DFT results

With r²SCAN, we obtain for YIn [P4/mmm] a cell volume of 52.72 Å³ and a number of atoms in the cell of 2.
Calculations on Ca2Au2Cd3 [C2/m] with r²SCAN yield a unit cell volume (Z = 2) of 328.5 Å³.
With r²SCAN+rVV10, we obtain for triclinic C20H12Br2N2 [P-1] a unit cell volume (72 atoms) of 794.2 Å³.
With r²SCAN, we obtain for Li3Y2PuSe6 [C2/m] a conventional cell volume of 567.1 Å³ and a number of formula units Z of 2.